{"formula": "RbPSe6", "sg": "Pca21", "case": "geometry optimized at the r²SCAN+rVV10 level", "xc": "G0W0 and the Bethe-Salpeter equation, for the lowest exciton, which may be dark or indirect", "calculated optical bandgap [eV]": 2.62}
{"formula": "Se5S3", "sg": "P1", "case": "at 2 GPa", "xc": "rVV10", "calculated minimum direct band gap [eV]": 1.009}
{"formula": "Co3Mn", "sg": "R-3m", "xc": "DFT-PBEsol", "remark": "doubtful", "incompressibility [GPa]": 217}
{"formula": "neodymium oxysulfide", "sg": "P-3m1", "case": "conduction-band electrons", "xc": "hybrid DFT (HSE06)", "thermopower S with 1e+18 carriers/cm³ at 300 K [μV K⁻¹]": -493, "thermopower S with 1e+19 carriers/cm³ at 300 K [μV K⁻¹]": -297, "thermopower S with 1e+20 carriers/cm³ at 300 K [μV K⁻¹]": -124, "thermopower S with 1e+21 carriers/cm³ at 300 K [μV K⁻¹]": -32}
{"formula": "NpUAc2N6", "sg": "Fm-3m", "xc": "r2SCAN shifted to the HSE06 gap", "linear absorption coefficient (direct transitions, 589 nm) [per μm]": 7.7, "theoretical maximum power conversion efficiency of a 0.5 μm thick solar cell from direct absorption [%]": 23.7}
{"formula": "SbNO", "sg": "I212121", "case": "-1.5% strain applied along the [001] axis", "xc": "MS2", "calculated minimum direct band gap [eV]": 2.000}
{"formula": "PdTlNaF6", "sg": "P42nm", "xc": "hybrid DFT (HSE06)", "calculated E_g^dir [eV]": 3.27}
{"formula": "Y4BS3", "sg": "Cmmm", "xc": "DFT-PBEsol", "net magnetization [μB/atom]": 0.00}
{"formula": "CuLa2CsSe4 (001) surface", "sg": "Cmcm", "case": "Se termination above La, from the bulk band edges", "xc": "hybrid DFT (HSE06)", "E_vac − E_CBM [eV]": 3.71}
{"formula": "HgPd8K3", "sg": "R3m", "xc": "BEEF-vdW", "enthalpy of formation [eV/atom]": -0.07}
{"formula": "Au3K3Sb2", "sg": "R-3m", "case": "substitutional terbium impurity at the gold site", "xc": "r2SCAN+rVV10 with HSE06 band edges", "E_ZPL (electron capture, initial charge +2) [eV]": 0.86, "reorganisation energy λ for electron capture by a centre of charge +2 [eV]": 0.13, "luminescence band maximum for radiative capture of an electron by the defect with charge +2 [eV]": 0.73, "spectral width of the emission at T = 300 K (e⁻ capture, initial q = +2) [eV]": 0.19}
{"formula": "C3H4KN7O", "sg": "P21", "case": "electrons", "xc": "r2SCAN with spin–orbit coupling", "remark": "The electrons are so heavy that they may hop rather than move in bands, which the calculation assumes", "thermopower S with 1e+18 carriers/cm³ at 900 K [μV K⁻¹]": -796, "thermopower S with 1e+19 carriers/cm³ at 900 K [μV K⁻¹]": -598, "thermopower S with 1e+20 carriers/cm³ at 900 K [μV K⁻¹]": -399, "thermopower S with 1e+21 carriers/cm³ at 900 K [μV K⁻¹]": -199}